Computed values

[r²SCAN+rVV10] film of TaO2(100) on ferroelectric orthorhombic ZrO2(210) (remark: this method failed a lab check: work of separation): work of separation = 1.87 J/m²
[r²SCAN+rVV10] film of Nb5Te4(110) on Cu(111), coincidence cell 4: work of separation = 1.49 J/m², shortest distance across = 2.55 Å, contact potential = -0.732 eV
[r²SCAN+rVV10] film of ZnSe(110) on Ge(110): work of separation = 1.53 J/m², shortest distance across = 2.40 Å, interface dipole = -0.105 eV
[r²SCAN+rVV10] film of NbGe2(10-10) on Ga2AsP(100) [zincblende (110)] (remark: this method failed a lab check: work of separation): work of separation = 1.49 J/m²